Simulation summary

NbNi2Si2 (I4/mmm) / r²SCAN / ΔE_hull 44 meV atom⁻¹ / energy of cohesion 5.61 eV per atom / Fermi-level density of states 0.50 per eV per atom / band value of the electronic specific heat coefficient 5.85 mJ/(mol K²) / density 6.94 g/cm^3
MnAmI₆ (C2/m, monoclinic) / r2SCAN+U+rVV10 / ΔE_hull 93 meV atom⁻¹ / Fermi-level density of states 0.38 per eV per atom / band value of the electronic specific heat coefficient 7.28 mJ/(mol K²) / density 5.51 g/cm^3 / DFT+SOC formation energy -0.917 eV per atom
La₆As₄P (Cmcm, orthorhombic) / r2SCAN+rVV10 / ΔE_hull 44 meV atom⁻¹ / energy of cohesion 5.37 eV per atom / Fermi-level density of states 0.41 per eV per atom / band value of the electronic specific heat coefficient 10.8 mJ/(mol K²) / density 5.86 g/cm^3
Cu₂ZnTe₃ (Cc, monoclinic) / r2SCAN+rVV10 / ΔE_hull 49 meV atom⁻¹ / energy of cohesion 3.08 eV per atom / Fermi-level density of states 0.62 per eV per atom / band value of the electronic specific heat coefficient 8.82 mJ/(mol K²) / density 6.22 g/cm^3 / DFT+SOC formation energy -0.174 eV per atom
Ba₂Pd₆AuB (R3̄m, rhombohedral) / r²SCAN / ΔE_hull 12 meV atom⁻¹ / energy of cohesion 4.38 eV per atom / Fermi-level density of states 0.20 per eV per atom / band value of the electronic specific heat coefficient 4.8 mJ/(mol K²) / density 9.28 g/cm^3 / DFT+SOC formation energy -0.551 eV per atom
FeCo2Ni9 (P4/mmm) / r²SCAN / ΔE_hull 23 meV atom⁻¹ / energy of cohesion 4.70 eV per atom / Fermi-level density of states 0.84 per eV per atom / band value of the electronic specific heat coefficient 23.8 mJ/(mol K²) / density 9.07 g/cm^3
Zr₂AuB₂ (Cmmm, orthorhombic) / r²SCAN / ΔE_hull 61 meV atom⁻¹ / energy of cohesion 6.25 eV per atom / Fermi-level density of states 0.48 per eV per atom / band value of the electronic specific heat coefficient 5.60 mJ/(mol K²) / density 9.32 g/cm^3 / DFT+SOC formation energy -0.827 eV per atom
Pd2AuGa (Fmmm) / r²SCAN / ΔE_hull 38 meV atom⁻¹ / energy of cohesion 4.06 eV per atom / Fermi-level density of states 0.14 per eV per atom / band value of the electronic specific heat coefficient 1.32 mJ/(mol K²) / density 12.97 g/cm^3 / DFT+SOC formation energy -0.450 eV per atom
Au₃Bi (R3̄m, rhombohedral) / r²SCAN / ΔE_hull 57 meV atom⁻¹ / energy of cohesion 3.09 eV per atom / Fermi-level density of states 0.37 per eV per atom / band value of the electronic specific heat coefficient 3.44 mJ/(mol K²) / density 15.73 g/cm^3 / DFT+SOC formation energy 0.074 eV per atom
La₂Ru₂Zn (Immm, orthorhombic) / r²SCAN / ΔE_hull 61 meV atom⁻¹ / energy of cohesion 4.66 eV per atom / Fermi-level density of states 0.52 per eV per atom / band value of the electronic specific heat coefficient 6.15 mJ/(mol K²) / density 8.47 g/cm^3
LaY2Mg3 (P4/mmm) / r²SCAN / ΔE_hull 9 meV atom⁻¹ / energy of cohesion 2.99 eV per atom / Fermi-level density of states 1.27 per eV per atom / band value of the electronic specific heat coefficient 17.94 mJ/(mol K²) / density 3.72 g/cm^3
CuCoTe₄ (C2/m, monoclinic) / r²SCAN / ΔE_hull 41 meV atom⁻¹ / energy of cohesion 3.02 eV per atom / Fermi-level density of states 0.38 per eV per atom / band value of the electronic specific heat coefficient 5.40 mJ/(mol K²) / density 7.41 g/cm^3 / DFT+SOC formation energy -0.069 eV per atom
Ca₅PdZn₄ (P4/mmm, tetragonal) / r²SCAN / ΔE_hull 50 meV atom⁻¹ / energy of cohesion 2.35 eV per atom / Fermi-level density of states 0.50 per eV per atom / band value of the electronic specific heat coefficient 11.8 mJ/(mol K²) / density 3.98 g/cm^3
SrCa₄Sn₁₅ (P4/mmm, tetragonal) / r²SCAN / ΔE_hull 60 meV atom⁻¹ / energy of cohesion 3.31 eV per atom / Fermi-level density of states 0.23 per eV per atom / band value of the electronic specific heat coefficient 11.0 mJ/(mol K²) / density 6.25 g/cm^3 / DFT+SOC formation energy -0.358 eV per atom
BaNi₄As₂ (Cmmm, orthorhombic) / r²SCAN / ΔE_hull 67 meV atom⁻¹ / energy of cohesion 4.25 eV per atom / Fermi-level density of states 0.76 per eV per atom / band value of the electronic specific heat coefficient 12.53 mJ/(mol K²) / density 7.24 g/cm^3
HfTa2C2 (Immm) / r²SCAN / ΔE_hull 86 meV atom⁻¹ / energy of cohesion 8.27 eV per atom / Fermi-level density of states 0.28 per eV per atom / band value of the electronic specific heat coefficient 3.35 mJ/(mol K²) / density 13.7 g/cm^3 / DFT+SOC formation energy -0.772 eV per atom
Mg₂Au₂In (P4/mbm, tetragonal) / r²SCAN / ΔE_hull 30 meV atom⁻¹ / energy of cohesion 3.03 eV per atom / Fermi-level density of states 0.27 per eV per atom / band value of the electronic specific heat coefficient 3.15 mJ/(mol K²) / density 9.50 g/cm^3 / DFT+SOC formation energy -0.502 eV per atom
Co₂O(PO₄) (I4₁/amd, tetragonal) / r²SCAN / ΔE_hull 27 meV atom⁻¹ / energy of cohesion 5.13 eV per atom / Fermi-level density of states 0.15 per eV per atom / band value of the electronic specific heat coefficient 2.88 mJ/(mol K²) / density 4.43 g/cm^3
TiMoIr6 (P-6m2) / r²SCAN / ΔE_hull 0.0 meV atom⁻¹ / energy of cohesion 7.22 eV per atom / Fermi-level density of states 0.44 per eV per atom / band value of the electronic specific heat coefficient 8.24 mJ/(mol K²) / density 18.8 g/cm^3 / DFT+SOC formation energy -0.583 eV per atom
BaAgAu₂Ga₂ (P3̄m1, trigonal) / r²SCAN / ΔE_hull 29 meV atom⁻¹ / energy of cohesion 3.40 eV per atom / Fermi-level density of states 0.39 per eV per atom / band value of the electronic specific heat coefficient 5.46 mJ/(mol K²) / density 9.54 g/cm^3 / DFT+SOC formation energy -0.503 eV per atom
iron tetrachloride (FeCl4) (Cmmm, orthorhombic) / r2SCAN+U+rVV10 / ΔE_hull 178 meV atom⁻¹ / Fermi-level density of states 0.42 per eV per atom / band value of the electronic specific heat coefficient 5.00 mJ/(mol K²) / density 2.90 g/cm^3
Cs₂CuBrCl₃ (I4mm, tetragonal) / r2SCAN+rVV10 / ΔE_hull 25 meV atom⁻¹ / energy of cohesion 3.21 eV per atom / Fermi-level density of states 0.12 per eV per atom / band value of the electronic specific heat coefficient 1.96 mJ/(mol K²) / density 4.01 g/cm^3
Y₂Zn₃Ga₂ (C2/m, monoclinic) / r²SCAN / ΔE_hull 64 meV atom⁻¹ / energy of cohesion 3.16 eV per atom / Fermi-level density of states 0.38 per eV per atom / band value of the electronic specific heat coefficient 6.30 mJ/(mol K²) / density 6.41 g/cm^3
Pd5InAs (P4/mmm) / r²SCAN / ΔE_hull 0.0 meV atom⁻¹ / energy of cohesion 4.21 eV per atom / Fermi-level density of states 0.15 per eV per atom / band value of the electronic specific heat coefficient 2.52 mJ/(mol K²) / density 10.6 g/cm^3
YbAgGe (P6̄2m, hexagonal) / r²SCAN / ΔE_hull 0.0 meV atom⁻¹ / energy of cohesion 3.49 eV per atom / Fermi-level density of states 1.73 per eV per atom / band value of the electronic specific heat coefficient 12.21 mJ/(mol K²) / density 9.49 g/cm^3 / DFT+SOC formation energy -0.590 eV per atom; vs experimental value: Sommerfeld coefficient 150 mJ/(mol K²) (ZrNiAl type, high-temperature linear coefficient, above magnetic ordering), density 9.801 g/cm³ (ZrNiAl type, single crystal, 298 K, from room-temperature lattice constants)
TiZnSn (Amm2, orthorhombic) / r²SCAN / ΔE_hull 62 meV atom⁻¹ / energy of cohesion 3.36 eV per atom / Fermi-level density of states 0.44 per eV per atom / band value of the electronic specific heat coefficient 3.12 mJ/(mol K²) / density 7.26 g/cm^3 / DFT+SOC formation energy -0.224 eV per atom
CsNiUSe3 (Cmcm) / r2SCAN+rVV10 / ΔE_hull 0.0 meV atom⁻¹ / energy of cohesion 4.60 eV per atom / Fermi-level density of states 0.32 per eV per atom / band value of the electronic specific heat coefficient 4.56 mJ/(mol K²) / density 6.54 g/cm^3 / DFT+SOC formation energy -1.299 eV per atom
ScCo5Zn7 (Imm2) / r²SCAN / ΔE_hull 7 meV atom⁻¹ / energy of cohesion 3.06 eV per atom / Fermi-level density of states 0.37 per eV per atom / band value of the electronic specific heat coefficient 11.4 mJ/(mol K²) / density 7.61 g/cm^3
TaWGe (P6̄2m, hexagonal) / r²SCAN / ΔE_hull 66 meV atom⁻¹ / energy of cohesion 6.76 eV per atom / Fermi-level density of states 0.28 per eV per atom / band value of the electronic specific heat coefficient 2.01 mJ/(mol K²) / density 15.2 g/cm^3 / DFT+SOC formation energy -0.154 eV per atom
Mg₃Ag₄In (P4/mmm, tetragonal) / r²SCAN / ΔE_hull 1 meV atom⁻¹ / energy of cohesion 2.56 eV per atom / Fermi-level density of states 0.23 per eV per atom / band value of the electronic specific heat coefficient 4.40 mJ/(mol K²) / density 7.00 g/cm^3
Zr₄CoIr (I422, tetragonal) / r²SCAN / ΔE_hull 43 meV atom⁻¹ / energy of cohesion 6.21 eV per atom / Fermi-level density of states 0.93 per eV per atom / band value of the electronic specific heat coefficient 13.20 mJ/(mol K²) / density 8.73 g/cm^3 / DFT+SOC formation energy -0.448 eV per atom
Ba2MgPd4Sb3 (P-4m2) / r²SCAN / ΔE_hull 19 meV atom⁻¹ / energy of cohesion 3.85 eV per atom / Fermi-level density of states 0.48 per eV per atom / band value of the electronic specific heat coefficient 11.3 mJ/(mol K²) / density 7.53 g/cm^3 / DFT+SOC formation energy -0.865 eV per atom